ZrNiBC (P4/nmm) | DFT (r2SCAN) | resistivity ρ_a at T = 300 K 33 μΩ·cm | resistivity parallel to c at 300 K 20 μΩ·cm
CrB-type yttrium monosilicide (Cmcm) | DFT (r2SCAN) | resistivity ρ_a at T = 300 K 72 μΩ·cm | resistivity ρ_b at T = 300 K 38 μΩ·cm | resistivity parallel to c at 300 K 12 μΩ·cm [observed: resistivity 51 μΩ cm (293 K)]
Mg2Pt5B (I4mm) | PBEsol with spin–orbit coupling | resistivity ρ_a at T = 300 K 16 μΩ·cm | resistivity parallel to c at 300 K 20 μΩ·cm
NiCu3 (Cmmm) | DFT (r2SCAN) | resistivity ρ_a at T = 300 K 2.9 μΩ·cm | resistivity ρ_b at T = 300 K 2.5 μΩ·cm | resistivity parallel to c at 300 K 3.2 μΩ·cm [observed: Cu0.75Ni0.25 (alloy, Fm-3m): resistivity 30.6 μΩ cm (polycrystal, 293 K, annealed, nominal composition)]